{"compound": "Na5Li3Te4", "space_group": "P-43m", "method": "LDA", "polycrystalline P-wave velocity [km s⁻¹]": 3.524, "transverse sound velocity vt of the polycrystalline aggregate [km s⁻¹]": 1.905, "θD from the mean sound velocity [K]": 210.7}
{"compound": "orthorhombic CuCsCl2", "space_group": "Immm, #71", "system": "treated as non-magnetic", "method": "r²SCAN", "ΔEf [eV/atom]": -1.45}
{"compound": "monoclinic LaAsTe", "space_group": "P2_1/m, #11", "system": "treated as non-magnetic", "method": "r²SCAN", "ΔEf [eV/atom]": -1.47}
{"compound": "tetragonal CuLuSb2", "space_group": "P4/nmm, #129", "method": "r²SCAN", "density [g/cc]": 9.10, "energy relative to competing phases [meV per atom]": 37, "E_coh [eV/atom]": 3.90, "Fermi-level density of states [per eV per atom]": 0.28}
{"compound": "B2O3", "space_group": "P21/m", "method": "r2SCAN+rVV10", "density [g/cc]": 2.09, "E_coh [eV/atom]": 6.76, "experiment": "B2O3 (amorphous): density 1.84 g/cm³ (293 K); B2O3 (phase not stated): cohesive energy 3145.7 kJ/mol (298 K, enthalpy of atomisation at 298.15 K)"}
{"compound": "B2 MoW", "method": "revPBE", "remark": "without LO-TO splitting", "maximum zone-center phonon frequency (no LO-TO splitting) [cm-1]": 176}
{"compound": "PbSe", "system": "sheet, on the lattice of SnSe", "method": "HSE06", "calculated direct band gap [eV]": 1.546}
{"compound": "monoclinic NiKO2", "space_group": "C2/m, #12", "system": "double counting: following, kelvin: 600", "method": "PBEsol+DMFT at 600 K, paramagnetic", "calculated energy gap of the paramagnetic state from dynamical mean-field theory [eV]": 0.2, "maximum persistent local magnetic moment along one axis in the paramagnetic state (DMFT) [μB]": 1.0, "maximum DMFT instantaneous local moment √⟨m_z²⟩ [μB]": 1.37}